Computed values

chalcopyrite ZnGeAs2, temperature: 300; Boltzmann equation in r2SCAN+rVV10; direction-averaged lattice thermal conductivity κL at 300 K from dispersion-corrected r2SCAN: 20.6 W m⁻¹ K⁻¹; lattice contribution to the thermal conductivity along the least conducting axis at 300 K, calculated by solving the BTE with the r²SCAN functional: 20.23 W m⁻¹ K⁻¹; max/min LTC anisotropy at 300 K (DFT-r2SCAN + BTE): 1.05; mean relative spectral width of the phonon modes at 300 K from Boltzmann transport theory at the r²SCAN level: 0.74 %; ratio of coherence conductivity κc to total lattice thermal conductivity κL at 300 K (BTE with the r2SCAN functional): 1.10 % [measured: thermal conductivity 0.114 W/(cm K), or 11.4 W/(m K) (chalcopyrite)]
Cd2GeSiP4 (space group I-4), temperature: 300; Boltzmann equation in r2SCAN+rVV10; direction-averaged lattice thermal conductivity κL at 300 K from dispersion-corrected r2SCAN: 12.9 W m⁻¹ K⁻¹; lattice contribution to the thermal conductivity along the least conducting axis at 300 K, calculated by solving the BTE with the r²SCAN functional: 12.04 W m⁻¹ K⁻¹; max/min LTC anisotropy at 300 K (DFT-r2SCAN + BTE): 1.10; mean relative spectral width of the phonon modes at 300 K from Boltzmann transport theory at the r²SCAN level: 0.88 %; ratio of coherence conductivity κc to total lattice thermal conductivity κL at 300 K (BTE with the r2SCAN functional): 0.43 %
CsSbTeSe3 (space group P-1), temperature: 300; Boltzmann equation in r2SCAN+rVV10; direction-averaged lattice thermal conductivity κL at 300 K from dispersion-corrected r2SCAN: 0.41 W m⁻¹ K⁻¹; lattice contribution to the thermal conductivity along the least conducting axis at 300 K, calculated by solving the BTE with the r²SCAN functional: 0.36 W m⁻¹ K⁻¹; max/min LTC anisotropy at 300 K (DFT-r2SCAN + BTE): 1.30; mean relative spectral width of the phonon modes at 300 K from Boltzmann transport theory at the r²SCAN level: 6.30 %; ratio of coherence conductivity κc to total lattice thermal conductivity κL at 300 K (BTE with the r2SCAN functional): 33.35 %